morinite (NaCa2Al2(PO4)2(OH)F4·2H2O) by r2SCAN meta-GGA -> cell volume V (Z = 2) 529.7 Å³
Sn2WZrSe4S4 (P-1) by BEEF-vdW -> conventional cell volume (12 atoms) 312.2 Å³, volume per atom 26.02 Å³
AuRuMo (I4mm) by GGA-PBEsol -> volume of the conventional unit cell (Z = 2) 92.21 Å³, volume per atom 15.37 Å³
Ag8In2Ga (C2/m) by r2SCAN meta-GGA -> conventional cell volume 396.9 Å³, number of formula units Z 2, volume per atom 18.04 Å³
Bi2RuTiO6 (R3) by GGA-PBEsol -> cell volume V (hexagonal axes) 355.5 Å³, number of formula units Z 3
InAuCu2Sn8 (I4/mmm) by HSE12s -> conventional cell volume (Z = 2) 605.4 Å³, volume per atom 25.22 Å³
Pb3Sr2Si3O11 (P-6) by r2SCAN meta-GGA -> unit cell volume 913.7 Å³, number of atoms in the cell 57
Ge4Si3C (P3m1) by HSE12 -> unit cell volume 151.2 Å³, number of formula units Z 1